DFT results

Within r2SCAN, YbYS3 (Cmcm) is found to have a hole effective mass along the c axis of 1.2 mₑ, an effective hole mass parallel to a of 2.3 mₑ and an effective mass of holes in the b direction of 5.4 mₑ.
K3TlNp2Se6 (C2/m) was studied in r²SCAN+rVV10, where its hole effective mass along the c axis equals 1.2 mₑ and its effective mass of holes in the b direction equals 2.0 mₑ.
Within r2SCAN, BiMgO2F (P4mm) is found to have a m_h (∥ ab) of 1.3 mₑ and a hole effective mass along the c axis of 6.1 mₑ.
monoclinic Ba2BiTaO6 was studied in r2SCAN, where its effective mass of holes at 7° to the c-axis equals 0.41 mₑ, its hole effective mass at 7° from the normal to the bc plane equals 0.45 mₑ and its effective mass of holes in the b direction equals 0.49 mₑ.
ZnMnCl6 (P-31m) was studied in r²SCAN+U+rVV10, where its m_h (∥ ab) equals 2.4 mₑ and its hole effective mass along the c axis equals 3.4 mₑ.
Within r2SCAN, Na3B7O12 (P-1) is found to have a m_h* along [110] of 5.7 mₑ and an effective mass of holes at 17° to the c-axis of 16 mₑ.
Within r2SCAN, Cs2RbKF4 (P2/m) is found to have an effective mass of holes in the b direction of 2.9 mₑ, a m_h* along [101] of 3.3 mₑ and a m_h* along [10−1] of 8.8 mₑ.
Within r²SCAN+rVV10, Sr2PbTe3 (Immm) is found to have an effective mass of holes in the b direction of 0.096 mₑ, an effective hole mass parallel to a of 4.5 mₑ and a hole effective mass along the c axis of 10 mₑ.
BH3Se (Pmc21) was studied in r²SCAN+rVV10, where its hole effective mass along the c axis equals 0.97 mₑ, its effective hole mass parallel to a equals 1.9 mₑ and its effective mass of holes in the b direction equals 5.1 mₑ.
cesium pentafluoroaluminate (Pmn21) was studied in r2SCAN, where its effective hole mass parallel to a equals 28 mₑ.
RbYGeS3 (P21/m) was studied in r²SCAN+rVV10, where its effective mass of holes in the b direction equals 0.40 mₑ and its m_h* along [101] equals 1.9 mₑ.
MgCoTeO6 (P312) was studied in r²SCAN+U, where its m_h (∥ ab) equals 5.6 mₑ and its hole effective mass along the c axis equals 2.6 mₑ.